## CaCu₂ScSi₂ (P-3m1, trigonal)
DFT-r2SCAN results
unit cell volume: 105.4 Å³
number of atoms in the cell: 6

## As₂In₄PSb (Amm2, orthorhombic)
SevenNet-0 (machine-learned potential) results
conventional cell volume: 486.6 Å³
number of formula units Z: 2